compound & space group & method & result \\
\hline
monoclinic V$_2$GeP$_3$ & Cm & r2SCAN & volume of the unit cell 172.6 Å³; number of atoms in the cell 12; volume per atom 14.38 Å³ \\
rhombohedral zinc silicon nitride (ZnSiN$_2$) & R3m & RPBE & volume of the unit cell (hexagonal axes, Z = 3) 132.3 Å³ \\